Computed values

Tl3IBr2 [Immm] / r2SCAN+rVV10 / DOS effective mass md* of the conduction band: 0.78 m0 / 300 K effective density of conduction-band states NC: 1.7e+19 cm^-3 / energy separation to the next conduction band: 0.95 eV / effective hole mass: 0.42 m0 / hole density-of-states effective mass: 0.75 m0 / effective density of states in the valence band at 300 K: 1.6e+19 cm^-3
calcium terbium plutonium nitride Ca3Tb2PuN6 [C2/m] / r2SCAN / DOS effective mass md* of the conduction band: 2.2 m0 / 300 K effective density of conduction-band states NC: 8.4e+19 cm^-3 / energy of the next same-spin conduction band above the lowest conduction band: 0.19 eV / energy of the opposite-spin conduction band minimum above the CBM: 0.72 eV / effective hole mass: 1.1 m0 / hole density-of-states effective mass: 1.1 m0